r²SCAN+D3(BJ)+SOC run on MoVS₃Se (#8), ultrathin sheet, layer number N = 1 finished: cleavage energy = 0.50 J/m²
rVV10 run on Pt2STe3 (C2/m), sheet, 2 layers finished: cleavage energy = 0.43 J/m²
rVV10 run on Nb₄GeSe₈ (#12), ultrathin sheet, 2-layer slab finished: cleavage energy = 0.54 J/m²
HSE06+D3 run on CuC₂NH₂Br (#2), ultrathin sheet, 2-layer slab finished: cleavage energy = 0.26 J/m²
r²SCAN+D3(BJ) run on Sb₂SeTe₂ (#10), ultrathin sheet, 3-layer slab finished: cleavage energy = 0.31 J/m²
HSE06+D3 run on Sn3Ge2S2Se8 (Cm), sheet, 1 layer finished: cleavage energy = 0.22 J/m²
rVV10 run on InGaS₂Se (#36), ultrathin sheet, 2-layer slab finished: cleavage energy = 0.36 J/m²
LDA run on InSbGeTe4 (R3m), sheet, 2 layers finished: cleavage energy = 0.33 J/m²
rVV10 run on Te₂As₂Se (#166), ultrathin sheet, 3-layer slab finished: cleavage energy = 0.45 J/m²
rev-vdW-DF2 run on TiVSnS₆ (#146), ultrathin sheet, layer number N = 1 finished: cleavage energy = 0.36 J/m²
PET-MAD-S 1.6+D3(BJ) (machine-learned potential) run on La₂GeI₂ (#166), ultrathin sheet, layer number N = 1 finished: cleavage energy = 0.20 J/m²
PET-MAD-S 1.6+D3(BJ) (machine-learned potential) run on ZrSe₂I₂ (#12), ultrathin sheet, 2-layer slab finished: cleavage energy = 0.26 J/m²